Calculated properties

Q: What does r²SCAN+U give for Cu3VO6 (space group Cmc21, #36)?
A: The unit cell volume (Z = 4) is 501.6 Å³.

Q: What does r²SCAN+rVV10 give for iron trihydroxide (space group Pm, #6)?
A: The unit cell volume is 53.62 Å³ and the number of atoms in the cell is 7.

Task: estimate the DFT (PBEsol) result for InNiCu2Sn8 (space group I4/mmm, #139).
Answer: unit cell volume 557.2 Å³ and number of atoms in the cell 24

Task: estimate the vdW-DF2 result for YGa2Ge2 (space group P-3m1, #164).
Answer: unit cell volume 120.4 Å³ and number of atoms in the cell 5

Q: What does SevenNet-l3i5 (machine-learned potential) give for Mg2IrPtCu4 (space group I4/mmm)?
A: The unit cell volume (16 atoms) is 224.8 Å³ and the volume per atom is 14.05 Å³.

Task: estimate the DFT (r2SCAN) result for NpPuO4 (space group R-3m, #166).
Answer: unit cell volume (hexagonal axes, 18 atoms) 238.0 Å³

Task: estimate the PBE+D4 result for InGaSb2 (space group P3m1, #156).
Answer: unit cell volume 128.6 Å³ and number of formula units Z 1

Task: estimate the DFT (r2SCAN) result for SrCu2F6 (space group C2/m, #12).
Answer: unit cell volume (Z = 2) 261.5 Å³

Q: What does DFT (r2SCAN) give for Ba2PtAu (space group Amm2, #38)?
A: The unit cell volume is 252.0 Å³, the number of formula units Z is 2 and the volume per atom is 31.50 Å³.

Task: estimate the r²SCAN+rVV10 result for Sr2Mg3CdAs4 (space group P3m1).
Answer: unit cell volume (10 atoms) 249.3 Å³

Q: What does DFT (r2SCAN) give for CaPbLa2O6 (space group R3, #146)?
A: The unit cell volume (hexagonal axes, 30 atoms) is 465.3 Å³.

Q: What does hybrid DFT (HSE06) give for Hf2AlC MAX phase (space group P63/mmc)?
A: The unit cell volume is 132.9 Å³ and the number of atoms in the cell is 8.

Q: What does r²SCAN+rVV10 give for Ba2AgO2Cl (space group P63/mmc, #194)?
A: The unit cell volume is 307.6 Å³ and the number of atoms in the cell is 12.

Q: What does hybrid DFT (HSE06) give for Cs4MnFe3O8 (space group P21212)?
A: The unit cell volume (Z = 2) is 585.9 Å³.

Task: estimate the DFT (LDA) result for B2 YCu.
Answer: unit cell volume (2 atoms) 38.55 Å³ and volume per atom 19.28 Å³

Task: estimate the hybrid DFT (HSE06) result for Ca2Pt2SiGe (space group P21, #4).
Answer: unit cell volume (12 atoms) 263.6 Å³ and volume per atom 21.97 Å³